DFT results

At the r2SCAN meta-GGA level, K3Ac3NpO8 in R-3m shows a cell volume V (hexagonal axes) of 931.1 Å³ and a number of atoms in the cell of 45. According to r2SCAN meta-GGA, CuAl2S3I in Cm has a unit cell volume of 312.9 Å³ and a number of formula units Z of 2. According to DFT (PBE), LuAlO3 (LuAP) in Cm has a cell volume V of 239.9 Å³ and a number of atoms in the cell of 20. At the r²SCAN+rVV10 level, CrHfO5 in R-3m shows a cell volume (hexagonal axes) of 617.4 Å³ and a number of formula units Z of 6. According to r2SCAN meta-GGA, Cs2Pu3O8(TeO3)2 in P-1 has a volume of the conventional unit cell (Z = 1) of 405.5 Å³ and a volume per atom of 19.31 Å³. At the DFT (PBEsol) level, CdHgSSe in P3m1 shows a unit cell volume of 107.5 Å³ and a number of atoms in the cell of 4. At the r²SCAN+rVV10 level, Sr5Cu2F12 in I4/mmm shows a unit cell volume (38 atoms) of 595.1 Å³. At the DFT (PBEsol) level, MgZnSi2N4 in Pc shows a cell volume V of 167.2 Å³ and a number of formula units Z of 2. At the SG4 level, Zr6Sn2O in Fm-3m shows a conventional cell volume of 703.1 Å³ and a number of formula units Z of 4. At the r2SCAN meta-GGA level, ZrOSe in P4/nmm shows a unit cell volume (Z = 2) of 90.12 Å³. At the r²SCAN+D4 level, AgHgBr3 in P21/m shows a unit-cell volume (Z = 2) of 294.3 Å³. According to r2SCAN meta-GGA, MnAs2 in P21/c has a cell volume of 335.9 Å³ and a number of formula units Z of 6. At the PET-OMAD-S (machine-learned potential) level, InAl2N2Sb in Cm shows a unit cell volume (12 atoms) of 215.4 Å³. According to DFT (PBEsol), ScTlS2 in R-3m has a volume of the unit cell (hexagonal axes, Z = 3) of 266.4 Å³. At the r²SCAN+rVV10 level, Ca12As5N2 in C2/m shows a unit-cell volume (Z = 2) of 1030 Å³. According to DFT (PBE), LaRuGe in P4/nmm has a volume of the unit cell of 134.2 Å³ and a number of formula units Z of 2.